Calculated properties

formula; symmetry; system; experimental value; theory; remark; result
Kr; Fm-3m, no. 225; at 4 gigapascals; Kr (solid, Fm-3m) at ambient pressure: exciton binding energy 1.5 eV (Frenkel exciton ground state), refractive index 1.346 (at 546.1 nm, solid at the triple point); HSE06+BSE; -; "binding energy of the first direct exciton 0.970 eV; lowest bright exciton energy 8.052 eV; real part of the complex refractive index at 589 nm with excitonic effects 1.687"
SnCaTeO6; P312, no. 149; uniaxial strain ∥ [1-100]: +1%; -; HSE06+BSE; -; "binding energy of the first direct exciton 1.039 eV; real part of the complex refractive index at 589 nm with excitonic effects 1.918"
CaSiF6; R-3; -; -; HSE06+BSE; -; "binding energy of the first direct exciton 2.204 eV; reflectance at 589 nm 2.921 %; real part of the complex refractive index at 589 nm 1.412; real part of the complex refractive index at 193 nm 1.577; optical extinction coefficient at a wavelength of 193 nm 0.000"
zinc-blende BeS; F-43m; -2% uniaxial strain along [001]; -; HSE06+BSE; doubtful: the k-points may have missed a band edge, or a crossing of bands; binding energy of the first direct exciton 0.365 eV
TiLa2CaO6; C2/m, no. 12; -; -; HSE06+BSE; doubtful; "binding energy of the first direct exciton 0.697 eV; lowest bright exciton energy 4.484 eV; real part of the complex refractive index at 589 nm with excitonic effects 2.247"
CsGeSbI6; P312, no. 149; -; -; HSE06+BSE; -; "binding energy of the first direct exciton 0.792 eV; lowest bright exciton energy 2.426 eV"
Al2La2SiGeO10; C2, no. 5; -; -; HSE06+BSE; doubtful; "binding energy of the first direct exciton 0.963 eV; real part of the complex refractive index at 589 nm with excitonic effects 1.936"
rhombohedral BS; -; -; -; HSE06+BSE; -; "binding energy of the first direct exciton 0.328 eV; lowest bright exciton energy 3.798 eV; real part of the complex refractive index at 589 nm with excitonic effects 2.660"
tilasite (MgCaAsO4F); -; -; refractive index 1.66 (tilasite, single crystal, at 589 nm, single listed index); HSE06+BSE; -; "binding energy of the first direct exciton 1.196 eV; real part of the complex refractive index at 589 nm with excitonic effects 1.756"
AuGeTaO5; C2/c; -; -; HSE06+BSE; -; "binding energy of the first direct exciton 0.650 eV; lowest bright exciton energy 2.538 eV"
Ag2MgC2O6; P-3, no. 147; -; -; HSE06+BSE; -; "binding energy of the first direct exciton 1.175 eV; lowest bright exciton energy 3.146 eV; real part of the complex refractive index at 589 nm with excitonic effects 1.830"
ordered Ba0.5Sr0.5O2; C2/m, no. 12; at 12 gigapascals; -; HSE06+BSE; -; "binding energy of the first direct exciton 1.198 eV; real part of the complex refractive index at 589 nm with excitonic effects 1.893"
BiHgKBr3Cl3; P1, no. 1; -; -; HSE06+BSE; -; "binding energy of the first direct exciton 0.887 eV; lowest bright exciton energy 2.897 eV; real part of the complex refractive index at 589 nm with excitonic effects 2.217"
He; Fm-3m; at 4 GPa; -; G0W0+BSE; -; "binding energy of the first direct exciton 4.863 eV; lowest bright exciton energy 23.72 eV; real part of the complex refractive index at 589 nm with excitonic effects 1.154"
MgGeO3; P2_1/m, no. 11; -; MgGeO3 (phase not stated): refractive index 1.759 (at 589 nm, greatest principal value); HSE06+BSE; -; "binding energy of the first direct exciton 0.762 eV; lowest bright exciton energy 4.646 eV; real part of the complex refractive index at 589 nm with excitonic effects 1.803"
tetragonal NbYO4; I4_1/a, no. 88; -; -; HSE06+BSE; -; "binding energy of the first direct exciton 0.951 eV; lowest bright exciton energy 4.892 eV; real part of the complex refractive index at 589 nm with excitonic effects 2.203"
TlMgKF4; I4mm, no. 107; -; -; HSE06+BSE; -; "binding energy of the first direct exciton 0.946 eV; lowest bright exciton energy 4.186 eV; real part of the complex refractive index at 589 nm with excitonic effects 1.823"
C2N2Te; Cmce; -; -; HSE06+BSE; -; "binding energy of the first direct exciton 1.459 eV; real part of the complex refractive index at 589 nm with excitonic effects 2.035"
Au2MgF12; P-4m2, no. 115; -; -; HSE06+BSE; -; "binding energy of the first direct exciton 3.214 eV; lowest bright exciton energy 2.420 eV"